First-principles data

N12 predicts that AuCa₂P (R3m) has a formation energy of -0.7 eV per atom.

r2SCAN gives CTaV₃ (Pnma) an elastic constant (C44) of 132 GPa, an elastic constant (C55) of 132 GPa and an elastic constant (C66) of 135 GPa.

r2SCAN predicts that TaNbMoP3 (Cm) has a density of states within about 0.2 eV of the Fermi level of 0.372 states/eV per atom, a Drude plasma energy (mean over directions) of 3.518 eV and a resistivity times mean free path, ρλ (mean over directions) of 18.78 10⁻¹⁶ Ω m².

r2SCAN predicts that Cu₄PtSr (P-6m2) has a phonon-limited resistivity at 300 K of 10 μΩ cm.

r2SCAN+rVV10 gives GeTe₄Y₄ (C2/m) a vibrational free energy (50 K) of 22 meV/atom, a vibrational free energy (100 K) of 16 meV/atom, a vibrational free energy (200 K) of -8 meV/atom, a vibrational free energy (298 K) of -45 meV/atom, a vibrational free energy (600 K) of -201 meV/atom and a vibrational free energy (1000 K) of -467 meV/atom.

r2SCAN predicts that Pd₂SnY₂ (C2/c) has a mean Bader basin volume (Y) of 16.3 Å³, a mean Bader basin volume (Pd) of 24.3 Å³ and a mean Bader basin volume (Sn) of 28.2 Å³.

r2SCAN+rVV10 predicts that BaCaSi (P4/nmm) has a magnetic moment of 0.0 μB per atom.

r2SCAN+rVV10 predicts that Pm-3n Nb₃Sn(111) on top of P-62m CaAgAs(10-10) (remark: this method failed a lab check: work of separation) has a work of separation of 2.62 J/m².

r2SCAN predicts that Hf₂InNTi (P4/mmm) has a colour CIELAB (L*) of 75, a colour CIELAB (a*) of -2, a colour CIELAB (b*) of -5 and a colour CIELAB (C*) of 6.

r2SCAN predicts that Na₃PuS₆Ti₂ (C2/m) has a site moments (Pu) of 4.66 μB and a site moments (Ti) of 0.83 μB.

r2SCAN predicts that As₂HfSeTa₂ (P-6m2) has a bulk modulus of 160 GPa.

r2SCAN gives TaPt2Zn2 (Cmmm) a calculated band gap of 0.0 eV.